1. Sr₄ZrTe₂O₁₂ in P-1: r2SCAN total magnetic moment 0.00 μB per formula unit
2. VWS2Te2 in P3m1: rVV10 (remark: another spin order may be lower) total magnetic moment 0.78 μB per formula unit
3. CoAlV2O8 in Cm: r2SCAN total spin moment per formula unit 0.00 μB
4. Sr2VO4F in P21/c: r2SCAN+rVV10 magnetic moment 0.00 μB/formula unit
5. lanthanum cobalt oxide (La₆CoO₁₂) in R-3: HSE06 total spin moment 3.00 μB/formula unit
6. NaLa2OsO6 in P21/c: r2SCAN net magnetic moment 0.00 μB/formula unit
7. VCo2Pd in R-3m: PBE net magnetic moment per formula unit 0.9 μB
8. Cu₆ZnIn intermetallic in Pmm2: r2SCAN net magnetic moment per formula unit 0.00 μB
9. filled skutterudite CeOs₄P₁₂: r2SCAN+D4 (remark: in its own antiferromagnetic order) net magnetic moment 0.00 μB/formula unit
10. thallium iron fluoride (TlFeF₄) in C2/c: PBE+U magnetic moment 0.00 μB per formula unit
11. Zr₄Mo intermetallic in C2/m: r2SCAN total spin moment 0.00 μB/formula unit
12. Ni₃TeO₆ in R3: mBJ (remark: other calculations of this phase find no net moment) net magnetic moment per formula unit 2.0 μB
13. WOBr₃ in Immm: PBEsol net moment 0.00 μB per formula unit
14. Al2SiS in I-42d: HSE06+D3 total magnetic moment 0.00 μB per formula unit
15. AuGe2BO6 in P1: r2SCAN net magnetic moment per formula unit 0.00 μB
16. thallium titanium selenide (TlTiSe₂) in R3m: r2SCAN+rVV10 (remark: the magnetic order is undecided) magnetic moment per formula unit 0.45 μB
17. lanthanum bismuth telluride (La₂BiTe) in R-3m: r2SCAN+rVV10 total spin moment 0.00 μB/formula unit
18. Na6NpO6 in R-3: r2SCAN+U total magnetic moment 1.00 μB/formula unit
19. scandium oxide (Sc₅O₇) in C2/m: r2SCAN magnetic moment per formula unit 0.00 μB
20. CrIr intermetallic in P-6m2: revTPSS (remark: the magnetic order is undecided) net magnetic moment per formula unit 0.00 μB
21. pyrochlore Sm₂Hf₂O₇: r2SCAN (remark: 4f moments left out) total spin moment 0.00 μB/formula unit
22. trirutile MgTa₂O₆: PBE0 magnetic moment 0.00 μB/formula unit
23. radium rhodium copper hydride (RaRhCuH₆) in P1: r2SCAN magnetic moment 0.00 μB per formula unit
24. O3-NaTiO₂ in R-3m: PBE net magnetic moment 0.00 μB/formula unit
25. UAsS in I4/mmm: HISS net moment per formula unit 2.66 μB
26. LiCuAs₃P in P2₁: r2SCAN+rVV10 magnetic moment 0.00 μB/formula unit
27. copper aluminum tin sulfide (Cu₁₃Al₂SnS₁₆) in Cm: r2SCAN net magnetic moment per formula unit 0.00 μB
28. cesium yttrium manganese selenide (CsYMnSe₃) in Cmcm: r2SCAN+rVV10 magnetic moment 0.00 μB/formula unit
29. molybdenum chromium carbide (MoCr₂C) in Cmcm: r2SCAN magnetic moment per formula unit 0.00 μB
30. Fe₂Zn₂OSe₃ in C222: optB86b-vdW total spin moment per formula unit 0.00 μB
31. Sr5Ga6O14 in P21/c: HSE06 net magnetic moment 0.00 μB/formula unit
32. Ag₃PS₃ in R3: r2SCANh net magnetic moment per formula unit 0.00 μB